{"formula": "S4TaTl3", "sg": "I-43m", "xc": "DFT-HSE06", "total magnetic moment [μB per formula unit]": 0.00}
{"formula": "AlHf4P", "sg": "I422", "xc": "r2SCAN+rVV10", "total magnetic moment [μB per formula unit]": 0.00}
{"formula": "AgAsBa2Li2Te2", "sg": "P6_3/mmc", "xc": "r2SCAN+rVV10", "total magnetic moment [μB per formula unit]": 0.00}
{"formula": "CsCoPuSe3", "sg": "Cmcm", "xc": "r2SCAN+rVV10", "total magnetic moment [μB per formula unit]": 0.00}